* CsCl-type ScPt (110), slab thickness = 6.9 Å: rev-vdW-DF2 density of states within about 0.2 eV of the Fermi energy 0.676 states/eV per atom